Simulation summary

[r2SCAN+U] Co1 F6 Mg1 in R-3, calculated at 300 K: median mean free path of heat carriers = 35 nm, median vg (heat carriers) = 3.3 km/s, thermal-conductivity-weighted median phonon lifetime = 9.1 ps
[r2SCAN+U] orthorhombic Li2NiO2, calculated at 600 K: median mean free path of heat carriers = 17 nm, median vg (heat carriers) = 4.6 km/s, thermal-conductivity-weighted median phonon lifetime = 3.5 ps
[r²SCAN] Li2 O2 Pd1 in Immm, calculated at 300 K: median mean free path of heat carriers = 44 nm, median vg (heat carriers) = 3.4 km/s, thermal-conductivity-weighted median phonon lifetime = 13 ps
[r2SCAN+rVV10] Y4AgBiS8 in R3m, at 600 K: median mean free path of heat carriers = 23 nm, median vg (heat carriers) = 1.8 km/s, thermal-conductivity-weighted median phonon lifetime = 8.7 ps
[r²SCAN] LiRhS4 in P21/c, at 600 K: median mean free path of heat carriers = 26 nm, median vg (heat carriers) = 3.2 km/s, thermal-conductivity-weighted median phonon lifetime = 7.6 ps
[r2SCAN+U] Ba4 Co6 F19 in C2, calculated at 300 K: median mean free path of heat carriers = 19 nm, median vg (heat carriers) = 2.2 km/s, thermal-conductivity-weighted median phonon lifetime = 7.3 ps
[r²SCAN] Ga2 N4 Sr3 in C2/c, calculated at 300 K: median mean free path of heat carriers = 42 nm, median vg (heat carriers) = 3.0 km/s, thermal-conductivity-weighted median phonon lifetime = 14 ps
[r2SCAN+rVV10] Br1 Cl1 H1 Sc1 in P63mc, calculated at 300 K: median mean free path of heat carriers = 32 nm, median vg (heat carriers) = 2.9 km/s, thermal-conductivity-weighted median phonon lifetime = 9.4 ps
[r2SCAN+rVV10] ordered Hg0.5Zn0.5Se in Cm, calculated at 300 K: median mean free path of heat carriers = 8.2 nm, median vg (heat carriers) = 1.6 km/s, thermal-conductivity-weighted median phonon lifetime = 4.1 ps
[r2SCAN+rVV10] Bi2 O1 Se2 in Cmc21, calculated at 300 K: median mean free path of heat carriers = 13 nm, median vg (heat carriers) = 1.5 km/s, thermal-conductivity-weighted median phonon lifetime = 8.2 ps
[r2SCAN+U] Ba2FeAs2O6 in C2/m, at 300 K: median mean free path of heat carriers = 16 nm, median vg (heat carriers) = 2.3 km/s, thermal-conductivity-weighted median phonon lifetime = 4.8 ps
[r²SCAN] As1 Ba1 F7 in P-1, calculated at 300 K: median mean free path of heat carriers = 2.7 nm, median vg (heat carriers) = 1.7 km/s, thermal-conductivity-weighted median phonon lifetime = 2.4 ps
[r2SCAN+rVV10] PbBi6Te10 in R-3m, at 300 K: median mean free path of heat carriers = 20 nm, median vg (heat carriers) = 1.1 km/s, thermal-conductivity-weighted median phonon lifetime = 15 ps
[r2SCAN+U] NiPtO4 in Cmmm, at 600 K: median mean free path of heat carriers = 34 nm, median vg (heat carriers) = 3.3 km/s, thermal-conductivity-weighted median phonon lifetime = 9.8 ps
[r²SCAN] BaPtO3 in P63mc, at 600 K: median mean free path of heat carriers = 9.8 nm, median vg (heat carriers) = 4.4 km/s, thermal-conductivity-weighted median phonon lifetime = 2.2 ps
[r²SCAN] ThGeO4 in I41/a, at 600 K: median mean free path of heat carriers = 28 nm, median vg (heat carriers) = 2.7 km/s, thermal-conductivity-weighted median phonon lifetime = 9.4 ps
[r2SCAN+rVV10] γ′-GaSe in R-3m, at 600 K: median mean free path of heat carriers = 53 nm, median vg (heat carriers) = 2.2 km/s, thermal-conductivity-weighted median phonon lifetime = 22 ps
[r2SCAN+U] Ba1 Fe2 O14 P4 in C2/c, calculated at 600 K: median mean free path of heat carriers = 1.5 nm, median vg (heat carriers) = 2.0 km/s, thermal-conductivity-weighted median phonon lifetime = 0.86 ps
[r²SCAN] ordered FeSe1.5S0.5 in Pm, calculated at 600 K: median mean free path of heat carriers = 23 nm, median vg (heat carriers) = 3.3 km/s, thermal-conductivity-weighted median phonon lifetime = 6.9 ps
[r²SCAN] Ba2 F6 O1 Ti1 in Cc, calculated at 300 K: median mean free path of heat carriers = 11 nm, median vg (heat carriers) = 2.4 km/s, thermal-conductivity-weighted median phonon lifetime = 4.3 ps
[r²SCAN] huntite-type DyAl3(BO3)4, calculated at 300 K: median mean free path of heat carriers = 21 nm, median vg (heat carriers) = 3.3 km/s, thermal-conductivity-weighted median phonon lifetime = 5.9 ps
[r2SCAN+rVV10] Mn2HfSe6 in C2/m, at 600 K: median mean free path of heat carriers = 29 nm, median vg (heat carriers) = 1.9 km/s, thermal-conductivity-weighted median phonon lifetime = 13 ps
[r2SCAN+U] Mg1 Ni1 O2 in R-3m, calculated at 300 K: median mean free path of heat carriers = 44 nm, median vg (heat carriers) = 4.5 km/s, thermal-conductivity-weighted median phonon lifetime = 9.4 ps
[r2SCAN+rVV10] Cu2 Se2 Sn1 Te2 Zn1 in C2, calculated at 300 K: median mean free path of heat carriers = 130 nm, median vg (heat carriers) = 2.1 km/s, thermal-conductivity-weighted median phonon lifetime = 57 ps
[r²SCAN] Cu3 Ge1 O10 P2 in P21/m, calculated at 300 K: median mean free path of heat carriers = 16 nm, median vg (heat carriers) = 2.5 km/s
[r2SCAN+rVV10] Bi2 O2 Sr5 in P4/mmm, calculated at 300 K: median mean free path of heat carriers = 11 nm, median vg (heat carriers) = 1.9 km/s, thermal-conductivity-weighted median phonon lifetime = 8.0 ps
[r2SCAN+U] Ba2MnIrO6 in Fm-3m, at 300 K: median mean free path of heat carriers = 12 nm, median vg (heat carriers) = 2.7 km/s, thermal-conductivity-weighted median phonon lifetime = 5.0 ps
[r2SCAN+rVV10] ordered W0.75Mo0.25Se1.5S0.5 in P3m1, calculated at 300 K: median mean free path of heat carriers = 210 nm, median vg (heat carriers) = 2.7 km/s, thermal-conductivity-weighted median phonon lifetime = 59 ps
[r2SCAN+rVV10] Cs2 Se4 Si1 in C2/m, calculated at 300 K: median mean free path of heat carriers = 13 nm, median vg (heat carriers) = 1.3 km/s, thermal-conductivity-weighted median phonon lifetime = 7.4 ps
[r2SCAN+rVV10] Al1 Ca2 In1 Se5 in Cmc21, calculated at 300 K: median mean free path of heat carriers = 3.9 nm, median vg (heat carriers) = 1.5 km/s, thermal-conductivity-weighted median phonon lifetime = 2.7 ps
[r²SCAN] ordered AgSn0.5Ge0.5S2 in Pmn21, calculated at 300 K: median mean free path of heat carriers = 33 nm, median vg (heat carriers) = 1.7 km/s, thermal-conductivity-weighted median phonon lifetime = 18 ps
[r2SCAN+rVV10] Ba3 S5 Si1 in Pnma, calculated at 600 K: median mean free path of heat carriers = 15 nm, median vg (heat carriers) = 2.2 km/s, thermal-conductivity-weighted median phonon lifetime = 6.3 ps